Computed values

formula; symmetry; method; result
MnN2F2; C2/m; r2SCAN+rVV10; "b-axis hole effective mass 3.0 m0; effective mass of holes in the a direction 3.1 m0"
Tl2TcI2Cl4; C2/m; r2SCAN+rVV10; "mh at 9° to [001] 1.1 m0; b-axis hole effective mass 3.1 m0; valence-band hole effective mass at an angle of 9° to the reciprocal axis a* 5.0 m0"
Fr2KMo3F12; R-3m; r2SCAN+U; effective hole mass parallel to the ab plane 2.8 m0
C17H15ClO; P-1; r2SCAN+rVV10; "hole effective mass mh* at 26° from [010] 2.5 m0; effective hole mass 13° away from the [111] direction 4.4 m0"
Ba2SnSb2; Cmc2_1; r2SCAN+rVV10; "effective mass of holes in the a direction 0.18 m0; b-axis hole effective mass 0.19 m0; effective hole mass along the crystallographic c axis 1.1 m0"
Sr2HCl2F; P-4m2; DFT-r2SCAN; "effective hole mass parallel to the ab plane 4.8 m0; effective hole mass along the crystallographic c axis 3.1 m0"
Ba2GdCl7; P2_1/c; r2SCAN+rVV10; "valence-band hole effective mass at an angle of 4° to the reciprocal axis a* 7.0 m0; b-axis hole effective mass 28 m0; mh at 4° to [001] 34 m0"
C10H14MnO12; C2/c; r2SCAN+U+rVV10; "effective hole mass along the crystallographic c axis 11 m0; b-axis hole effective mass 14 m0"
RbCe2SbS8; Cm; r2SCAN+rVV10; "valence-band hole effective mass at an angle of 16° to the reciprocal axis a* 3.9 m0; b-axis hole effective mass 6.3 m0; mh at 16° to [001] 7.5 m0"
Ba3SrSi2O8; P-3m1; DFT-r2SCAN; "effective hole mass parallel to the ab plane 7.2 m0; effective hole mass along the crystallographic c axis 2.5 m0"
Pt2AuS4; P2/m; DFT-r2SCAN; "mh at 15° to [001] 0.47 m0; valence-band hole effective mass at an angle of 15° to the reciprocal axis a* 1.4 m0; b-axis hole effective mass 2.1 m0"
NaLi2InCl6; R3; DFT-r2SCAN; "effective hole mass parallel to the ab plane 7.6 m0; effective hole mass along the crystallographic c axis 6.8 m0"
K2CoS2; Ibam; r2SCAN+rVV10; "effective hole mass along the crystallographic c axis 1.3 m0; effective mass of holes in the a direction 40 m0"
RbFeHfS3; P-1; DFT-r2SCAN; "effective hole mass 21° away from the [111] direction 4.0 m0; effective hole mass 4° away from the [1−1−1] direction 25 m0"
Fe3Te3O9(TeO3); P2_1/c; r2SCAN+U; b-axis hole effective mass 2.0 m0
AcAgHg2F8; I-4m2; DFT-r2SCAN; effective hole mass parallel to the ab plane 26 m0
Na4Y3ScS8; R-3m; DFT-r2SCAN; "effective hole mass parallel to the ab plane 0.69 m0; effective hole mass along the crystallographic c axis 3.7 m0"
K3ScTe3; C2/m; r2SCAN+rVV10; "valence-band hole effective mass at an angle of 18° to the reciprocal axis a* 1.8 m0; b-axis hole effective mass 2.3 m0; mh at 18° to [001] 11 m0"
KLiTeCl6; P312; r2SCAN+rVV10; "effective hole mass parallel to the ab plane 16 m0; effective hole mass along the crystallographic c axis 9.0 m0"
AgGeO(AsO4); C2/c; DFT-r2SCAN; "b-axis hole effective mass 2.9 m0; valence-band hole effective mass at an angle of 3° to the reciprocal axis a* 4.3 m0; mh at 3° to [001] 8.8 m0"
CeNI; P4/nmm; r2SCAN+rVV10; "effective hole mass parallel to the ab plane 0.85 m0; effective hole mass along the crystallographic c axis 1.3 m0"
CsLiUCl6; P312; r2SCAN+U; effective hole mass parallel to the ab plane 36 m0
Sr3As4; Fdd2; r2SCAN+rVV10; "effective mass of holes in the a direction 1.2 m0; effective hole mass along the crystallographic c axis 1.3 m0; b-axis hole effective mass 2.8 m0"
C10H16Br6In2P2; Pm; r2SCAN+rVV10; "effective mass of holes in the [10−1] direction 4.7 m0; effective hole mass 8° away from the [101] direction 12 m0; b-axis hole effective mass 15 m0"